{"compound": "BaZn2GaSi", "space_group": "I4mm", "method": "PET-OMat-S (machine-learned potential)", "min. optical phonon freq. at Γ (imag. as negative) [1/cm]": 70.03}
{"compound": "Rb₂ZnSnTe₄", "space_group": "I4̄2m, No. 121", "system": "on the lattice of Rb2ZnGeTe4", "method": "DFT (r2SCAN)", "min. optical phonon freq. at Γ (imag. as negative) [1/cm]": 47.80}
{"compound": "VRu", "space_group": "P4/mmm, No. 123", "method": "HISS+SOC", "min. optical phonon freq. at Γ (imag. as negative) [1/cm]": 93.71}
{"compound": "Mg₂Zn₂S₃Te", "space_group": "Cmmm, No. 65", "system": "on the lattice of Mg2Cd2S3Te", "method": "DFT (r2SCAN)", "min. optical phonon freq. at Γ (imag. as negative) [1/cm]": -137.8}